First-principles data

When K2O2 in Cmce, No. 64 is calculated with r²SCAN with independent particles and HSE06's gap, at long wavelengths, the zero-frequency birefringence at the independent-particle level is 0.106 and the zero-frequency IPA refractive index n(0) is 1.57.

When Na4HgP2 in R-3m, No. 166 is calculated with r²SCAN+rVV10 with independent particles and r²SCAN+rVV10's gap, at long wavelengths, the zero-frequency birefringence at the independent-particle level is 0.880 and the zero-frequency IPA refractive index n(0) is 2.52.

When Ba2CuSbF2 in R3m is calculated with r²SCAN+rVV10 with independent particles and HSE06's gap, at long wavelengths, the zero-frequency birefringence at the independent-particle level is 0.468 and the zero-frequency IPA refractive index n(0) is 2.62.

When BiSeBr in Pnma, No. 62 is calculated with r²SCAN+rVV10 with independent particles and r²SCAN+rVV10's gap, at long wavelengths, the zero-frequency birefringence at the independent-particle level is 0.256 and the zero-frequency IPA refractive index n(0) is 3.03.

When Ba2MgMoN4 in P3121 is calculated with r²SCAN with independent particles and HSE06's gap, at long wavelengths, the zero-frequency birefringence at the independent-particle level is 0.038 and the zero-frequency IPA refractive index n(0) is 2.33.

When orthorhombic SiS2 in Ibam is calculated with r²SCAN+rVV10 with independent particles and HSE06's gap, at long wavelengths, the zero-frequency birefringence at the independent-particle level is 0.198 and the zero-frequency IPA refractive index n(0) is 2.07.

We ran r²SCAN with independent particles and HSE06's gap, at long wavelengths on Sb4O5 in I-4m2, No. 119 and found that its zero-frequency birefringence at the independent-particle level is 0.004 and its zero-frequency IPA refractive index n(0) is 2.14.